DFT results

compound	symmetry	method	result
Cu2SnSiS4	I-42m	DFT (PBEsol)	conventional cell volume 309.3 Å³; number of formula units Z 2
B2 CuPd	Pm-3m	r2SCAN meta-GGA	volume of the unit cell 26.46 Å³; number of formula units Z 1; volume per atom 13.23 Å³
tetragonal FeAl₂Te	No. 129	r2SCAN meta-GGA	unit cell volume (Z = 2) 159.7 Å³
tetragonal Cr₂Sn	No. 139	DFT-LDA	conventional cell volume 80.94 Å³; number of formula units Z 2; volume per atom 13.49 Å³
orthorhombic Sr₆Ca₅	No. 71	r2SCAN meta-GGA	volume of the unit cell 1128 Å³; number of atoms in the cell 22
rhombohedral ordered SnSb₀.₂As₀.₈	No. 166	r2SCAN meta-GGA	cell volume V (hexagonal axes) 744.3 Å³; number of atoms in the cell 30
monoclinic GeSeS	No. 7	r2SCAN+D3(BJ)	volume of the unit cell 312.7 Å³; number of formula units Z 4; volume per atom 26.06 Å³
petedunnite (CaZnSi₂O₆)	No. 15	HSE06 hybrid DFT	volume of the conventional unit cell 449.2 Å³; number of atoms in the cell 40